DFT results

* Ba6Pt2As (C2/m): r²SCAN+rVV10 elastic constant (C11) 18.6 GPa, elastic constant (C12) 10.5 GPa, elastic constant (C13) 12.3 GPa, elastic constant (C22) 34.3 GPa, elastic constant (C23) 8.1 GPa, elastic constant (C33) 19.8 GPa
* Ag4NiF7 (P-1): r²SCAN+U elastic constant (C24) -6.2 GPa, elastic constant (C25) 3.0 GPa, elastic constant (C26) -9.7 GPa, elastic constant (C34) -12.6 GPa, elastic constant (C35) 7.9 GPa, elastic constant (C36) -5.1 GPa
* C22H16N2O (P1): r²SCAN+rVV10 elastic constant (C11) 16.1 GPa, elastic constant (C12) 10.1 GPa, elastic constant (C13) 8.8 GPa, elastic constant (C22) 20.9 GPa, elastic constant (C23) 7.3 GPa, elastic constant (C33) 22.7 GPa
* Co2Mn3O8 (Pmn21): r²SCAN+U and PBEsol+U elastic constant (C44) 32.4 GPa, elastic constant (C55) 48.5 GPa, elastic constant (C66) 109 GPa
* LaYNi2P2 (P-3m1): DFT (r2SCAN) elastic constant (C11) 218 GPa, elastic constant (C12) 94.1 GPa, elastic constant (C13) 84.5 GPa, elastic constant (C33) 160 GPa, elastic constant (C44) 62.0 GPa, elastic constant (C14) 5.2 GPa
* Ca2NiPtO6 (C2/m): r²SCAN+U elastic constant (C46) -9.4 GPa
* MnPt5 (C2/m): DFT (r2SCAN) elastic constant (C11) 309 GPa, elastic constant (C12) 195 GPa, elastic constant (C13) 192 GPa, elastic constant (C22) 359 GPa, elastic constant (C23) 157 GPa, elastic constant (C33) 379 GPa
* NiMn(PO4)2 (P21/m): r²SCAN+U elastic constant (C11) 171 GPa, elastic constant (C12) 24.0 GPa, elastic constant (C13) 58.5 GPa, elastic constant (C22) 175 GPa, elastic constant (C23) 27.8 GPa, elastic constant (C33) 191 GPa
* ammonium heptafluoroprotactinate ((NH4)2PaF7) (P21/c): r²SCAN+rVV10 elastic constant (C44) 11.8 GPa, elastic constant (C55) 12.6 GPa, elastic constant (C66) 10.2 GPa, elastic constant (C15) 2.7 GPa, elastic constant (C25) 3.1 GPa, elastic constant (C35) 6.5 GPa
* Ca2InIrO6 (P21/c): DFT (r2SCAN) elastic constant (C44) 74.1 GPa, elastic constant (C55) 56.1 GPa, elastic constant (C66) 76.1 GPa, elastic constant (C15) -6.7 GPa, elastic constant (C25) 4.1 GPa, elastic constant (C35) 2.9 GPa
* Y3Au2Si4 (C2/m): DFT (r2SCAN) elastic constant (C44) 67.6 GPa, elastic constant (C55) 67.4 GPa, elastic constant (C66) 63.7 GPa, elastic constant (C15) -23.3 GPa, elastic constant (C25) -19.8 GPa, elastic constant (C35) -27.6 GPa
* Zr3Fe8Zn (R3m): DFT (r2SCAN) elastic constant (C11) 232 GPa, elastic constant (C12) 81.9 GPa, elastic constant (C13) 74.0 GPa, elastic constant (C33) 242 GPa, elastic constant (C44) 58.5 GPa, elastic constant (C14) -17.7 GPa
* C4H9NO (P21/c): r²SCAN+rVV10 elastic constant (C46) 3.9 GPa
* lithium orthoniobate (Li3NbO4) (C2/m): DFT (r2SCAN) elastic constant (C11) 163 GPa, elastic constant (C12) 14.9 GPa, elastic constant (C13) 53.1 GPa, elastic constant (C22) 339 GPa, elastic constant (C23) 55.0 GPa, elastic constant (C33) 220 GPa
* AuAl5Te8 (P-42m): r²SCAN+rVV10 elastic constant (C11) 56.7 GPa, elastic constant (C12) 34.8 GPa, elastic constant (C13) 26.2 GPa, elastic constant (C33) 51.2 GPa, elastic constant (C44) 22.8 GPa, elastic constant (C66) 32.2 GPa
* Ba2SmInSe5 (Cmc21): r²SCAN+rVV10 elastic constant (C11) 88.9 GPa, elastic constant (C12) 24.0 GPa, elastic constant (C13) 32.3 GPa, elastic constant (C22) 53.1 GPa, elastic constant (C23) 27.9 GPa, elastic constant (C33) 59.2 GPa
* LaCoNi (Imma): DFT (r2SCAN) elastic constant (C44) 27.4 GPa, elastic constant (C55) 33.8 GPa, elastic constant (C66) 26.9 GPa
* LaYO3 (P21/m): DFT (r2SCAN) elastic constant (C46) -11.7 GPa
* AgHg2PO4 (Pbam): DFT (r2SCAN) elastic constant (C44) 20.7 GPa, elastic constant (C55) 23.6 GPa, elastic constant (C66) 31.9 GPa
* Zr3Ni4Bi2Sb2 (I-42m): DFT (r2SCAN) elastic constant (C11) 206 GPa, elastic constant (C12) 64.6 GPa, elastic constant (C13) 65.0 GPa, elastic constant (C33) 200 GPa, elastic constant (C44) 58.2 GPa, elastic constant (C66) 61.9 GPa
* Y3Zn2In4 (C2/m): DFT (r2SCAN) elastic constant (C44) 54.4 GPa, elastic constant (C55) 34.9 GPa, elastic constant (C66) 54.3 GPa, elastic constant (C15) -11.0 GPa, elastic constant (C25) 1.0 GPa, elastic constant (C35) -16.0 GPa
* SrLaFeRuO6 (Pc): r²SCAN+U and HSE06 elastic constant (C44) 81.6 GPa, elastic constant (C55) 73.2 GPa, elastic constant (C66) 83.0 GPa, elastic constant (C15) -13.5 GPa, elastic constant (C25) 2.7 GPa, elastic constant (C35) 5.2 GPa
* Sc2ZrN3 (Immm): DFT (r2SCAN) elastic constant (C44) 173 GPa, elastic constant (C55) 177 GPa, elastic constant (C66) 176 GPa
* AgTeSe3 (C2/m): r²SCAN+rVV10 elastic constant (C46) 1.2 GPa